Mg2SeTe in I-42d, No. 122, biaxially strained by -2.4% in the (001) plane; PBE0-1/3+SOC; calculated electronic band gap 4.32 eV
C4H12Br4CuN2 in C2/c; r²SCAN+rVV10; incompressibility 17 GPa
Pt3Ni in P4/mmm, No. 123, neutral Pt monovacancy, Wyckoff position 1b (0, 0, 0.5), in the Pt-rich limit; DFT-r2SCAN; E_form 1.10 eV
Ba4U3S10 in I4/mmm; r²SCAN+rVV10; E_above_hull 96 meV/atom; cohesive energy per atom 5.46 eV/atom; ρ_calc 5.22 g/cm³; ΔH_f (incl. SOC) -2.075 eV/atom